{"formula": "monoclinic Li4Ni3SnO8", "sg": "C2/m, #12", "xc": "r2SCAN+U", "Vzz(Sn) [×10²¹ V/m²]": -5.25, "η of the EFG at Sn": 0.22}
{"formula": "hexagonal Mg2In", "sg": "P-62m, #189", "xc": "r2SCAN", "F_vib(50 K) [meV atom⁻¹]": 27, "F_vib(100 K) [meV atom⁻¹]": 22, "F_vib(200 K) [meV atom⁻¹]": 0.0, "F_vib(298 K) [meV atom⁻¹]": -34, "F_vib(600 K) [meV atom⁻¹]": -179, "F_vib(1000 K) [meV atom⁻¹]": -431}
{"formula": "ζ-divanadium pentoxide", "experiment": "V2O5 (Pmmn): density = 3.36 g/cm³ (293 K), bulk modulus = 50 GPa", "xc": "r2SCAN", "shear elastic modulus [GPa]": 37.3, "elastic modulus [GPa]": 93.6, "transverse contraction ratio": 0.25, "calculated density [g/cm^3]": 3.46, "bulk modulus of elasticity [GPa]": 48.9, "universal anisotropy index A^U": 2.0}
{"formula": "tetragonal CaAg2Ge2", "sg": "I4/mmm, #139", "case": "(103) slab", "xc": "PBEsol", "work function Φ [eV]": 4.13}
{"formula": "triclinic C10H8CuN2O6PV", "sg": "P-1, #2", "xc": "r2SCAN+rVV10", "V/N [A^3/atom]": 10.4}
{"formula": "orthorhombic Ba2MgHfS5", "sg": "Cmc21, #36", "xc": "r2SCAN+rVV10", "shear elastic modulus [GPa]": 26.3, "elastic modulus [GPa]": 66.7, "transverse contraction ratio": 0.27, "calculated density [g/cm^3]": 4.68, "bulk modulus of elasticity [GPa]": 47.1, "universal anisotropy index A^U": 0.56}
{"formula": "tetragonal PrMnGe", "sg": "P4/nmm, #129", "xc": "r2SCAN", "ε2^inter(0.5 eV)": 7.4, "ε2^inter(0.75 eV)": 27, "ε2^inter(1 eV)": 23, "ε2^inter(1.25 eV)": 23, "ε2^inter(1.5 eV)": 22, "ε2^inter(2 eV)": 22}
{"formula": "cubic Cs3SO4F", "sg": "P-43m, #215", "xc": "HSE06", "V/N [A^3/atom]": 23.6}
{"formula": "trigonal CsRbPbF6", "sg": "P312, #149", "xc": "r2SCAN", "6p orbital population per Pb atom (occupied states)": 0.7, "Pb 6p-band center vs. VBM (occupied states) [eV]": -2.06, "2p orbital population per F atom (occupied states)": 5.6, "F 2p-band center vs. VBM (occupied states) [eV]": -0.66}
{"formula": "trigonal SrLaCu2Sb2", "sg": "P-3m1, #164", "xc": "r2SCAN+rVV10", "maximum ρλ over the transport axes [×10⁻¹⁶ Ω m²]": 153}
{"formula": "tetragonal Mg5AuZn4", "sg": "P4/mmm, #123", "xc": "r2SCAN", "unscreened Drude plasma energy [eV]": 7.97, "minimum unscreened plasma energy over polarizations [eV]": 7.53, "lowest bulk plasmon energy [eV]": 11.22, "localised surface plasmon Q factor (−ε1/ε2) for 633 nm light": 3.0, "solar absorptivity of the opaque material [%]": 13, "T_lum (film thickness 10 nm) [%]": 24}
{"formula": "tetragonal ZrPS", "sg": "P4/nmm, #129", "case": "(100) slab, 8.9 Å slab", "xc": "mBEEF", "work function Φ [eV]": 4.38}